DFT results

According to r2SCAN+rVV10, ZnAl2Te2Se2 (P1) has an isochoric heat capacity (50 K) of 60.2 J/(mol K), an isochoric heat capacity (100 K) of 107.8 J/(mol K), an isochoric heat capacity (200 K) of 148.4 J/(mol K), an isochoric heat capacity (298 K) of 161.0 J/(mol K), an isochoric heat capacity (600 K) of 170.8 J/(mol K) and an isochoric heat capacity (1000 K) of 173.6 J/(mol K). At the DFT (r2SCAN) level, RhSbSe (P213) shows an isochoric heat capacity (50 K) of 16.8 J/(mol K), an isochoric heat capacity (100 K) of 45.3 J/(mol K), an isochoric heat capacity (200 K) of 65.1 J/(mol K), an isochoric heat capacity (298 K) of 70.2 J/(mol K), an isochoric heat capacity (600 K) of 73.8 J/(mol K) and an isochoric heat capacity (1000 K) of 74.4 J/(mol K). According to r2SCAN+U, MnAlCrO4 spinel (Imma) has an isochoric heat capacity (50 K) of 8.4 J/(mol K), an isochoric heat capacity (100 K) of 34.3 J/(mol K), an isochoric heat capacity (200 K) of 89.6 J/(mol K), an isochoric heat capacity (298 K) of 123.9 J/(mol K), an isochoric heat capacity (600 K) of 158.9 J/(mol K) and an isochoric heat capacity (1000 K) of 168.7 J/(mol K). According to DFT (r2SCAN), EuVO4 (I41/a) has an isochoric heat capacity (50 K) of 18.0 J/(mol K), an isochoric heat capacity (100 K) of 49.8 J/(mol K), an isochoric heat capacity (200 K) of 91.2 J/(mol K), an isochoric heat capacity (298 K) of 112.8 J/(mol K), an isochoric heat capacity (600 K) of 137.4 J/(mol K) and an isochoric heat capacity (1000 K) of 144.6 J/(mol K). At the DFT (r2SCAN) level, Ag2CuAsO4 (P1) shows an isochoric heat capacity (50 K) of 56.8 J/(mol K), an isochoric heat capacity (100 K) of 99.2 J/(mol K), an isochoric heat capacity (200 K) of 141.6 J/(mol K), an isochoric heat capacity (298 K) of 163.2 J/(mol K), an isochoric heat capacity (600 K) of 187.2 J/(mol K) and an isochoric heat capacity (1000 K) of 194.4 J/(mol K). According to r2SCAN+rVV10, In7Te10 (R32) has an isochoric heat capacity (50 K) of 226 J/(mol K), an isochoric heat capacity (100 K) of 342 J/(mol K), an isochoric heat capacity (200 K) of 400 J/(mol K), an isochoric heat capacity (298 K) of 413 J/(mol K), an isochoric heat capacity (600 K) of 422 J/(mol K) and an isochoric heat capacity (1000 K) of 423 J/(mol K). According to DFT (r2SCAN), NiSi2 (Fm-3m) has an isochoric heat capacity (50 K) of 6.3 J/(mol K), an isochoric heat capacity (100 K) of 24.9 J/(mol K), an isochoric heat capacity (200 K) of 52.8 J/(mol K), an isochoric heat capacity (298 K) of 63.6 J/(mol K), an isochoric heat capacity (600 K) of 71.7 J/(mol K) and an isochoric heat capacity (1000 K) of 73.8 J/(mol K). At the DFT (r2SCAN) level, Y2WO6 (P2/c) shows an isochoric heat capacity (50 K) of 22.5 J/(mol K), an isochoric heat capacity (100 K) of 67.5 J/(mol K), an isochoric heat capacity (200 K) of 134.1 J/(mol K), an isochoric heat capacity (298 K) of 170.1 J/(mol K), an isochoric heat capacity (600 K) of 207.0 J/(mol K) and an isochoric heat capacity (1000 K) of 217.8 J/(mol K). According to DFT (r2SCAN), CsCl-type IrGa has an isochoric heat capacity (50 K) of 16.0 J/(mol K), an isochoric heat capacity (100 K) of 34.2 J/(mol K), an isochoric heat capacity (200 K) of 45.0 J/(mol K), an isochoric heat capacity (298 K) of 47.6 J/(mol K), an isochoric heat capacity (600 K) of 49.2 J/(mol K) and an isochoric heat capacity (1000 K) of 49.6 J/(mol K). At the DFT (r2SCAN) level, LiGaGeO4 (R-3) shows an isochoric heat capacity (50 K) of 17.5 J/(mol K), an isochoric heat capacity (100 K) of 48.3 J/(mol K), an isochoric heat capacity (200 K) of 94.5 J/(mol K), an isochoric heat capacity (298 K) of 123.2 J/(mol K), an isochoric heat capacity (600 K) of 157.5 J/(mol K) and an isochoric heat capacity (1000 K) of 168.0 J/(mol K). At the DFT (r2SCAN) level, Hf2N2Se (P63/mmc) shows an isochoric heat capacity (50 K) of 22.5 J/(mol K), an isochoric heat capacity (100 K) of 53.5 J/(mol K), an isochoric heat capacity (200 K) of 83.5 J/(mol K), an isochoric heat capacity (298 K) of 100.0 J/(mol K), an isochoric heat capacity (600 K) of 117.0 J/(mol K) and an isochoric heat capacity (1000 K) of 122.0 J/(mol K). At the r2SCAN+rVV10 level, Ag5In2Cl12 (C2/m) shows an isochoric heat capacity (50 K) of 200 J/(mol K), an isochoric heat capacity (100 K) of 338 J/(mol K), an isochoric heat capacity (200 K) of 429 J/(mol K), an isochoric heat capacity (298 K) of 452 J/(mol K), an isochoric heat capacity (600 K) of 467 J/(mol K) and an isochoric heat capacity (1000 K) of 471 J/(mol K).